Compound  Space group  Theory  Result
NaSi2N3  Cmc2_1, orthorhombic  DFT-PBEsol  volume of the unit cell 255.0 Å³; number of formula units Z 4
L12 trinickel silicide  -  r2SCAN-L  volume of the unit cell 42.30 Å³; number of atoms in the cell 4
Ag3Cu3AlSn  Pm  DFT-r2SCAN  volume of the unit cell 124.4 Å³; number of atoms in the cell 8
YTaF8  P21/c  r2SCAN+rVV10  volume of the unit cell 506.0 Å³; number of atoms in the cell 40; volume per atom 12.65 Å³
Co5PdNi4  P3m1, trigonal  EAM (force field)  volume of the unit cell (Z = 1) 115.2 Å³; volume per atom 11.52 Å³
ZnSnP14  Pnma, orthorhombic  DFT-r2SCAN  volume of the unit cell (64 atoms) 1359 Å³
Mg8ZnN6  P6_3/mcm, hexagonal  DFT-HSE06  volume of the unit cell (30 atoms) 371.4 Å³
MgCd2S3  Immm, orthorhombic  MACE-MPA-0 (machine-learned potential)  volume of the unit cell 239.0 Å³; number of atoms in the cell 12
ordered Sn0.5Ge0.5Se2  P-42c, tetragonal  DFT-PBEsol  volume of the unit cell (12 atoms) 338.5 Å³
lithium metaantimonate  Pnna, orthorhombic  DFT-r2SCAN  volume of the unit cell (Z = 4) 216.6 Å³
NbCr2C2  R-3m  DFT (LDA)  volume of the unit cell (hexagonal axes) 151.8 Å³; number of atoms in the cell 15; volume per atom 10.12 Å³
TiSn3O8  Immm, orthorhombic  r2SCAN+D3(BJ)  volume of the unit cell 278.4 Å³; number of atoms in the cell 24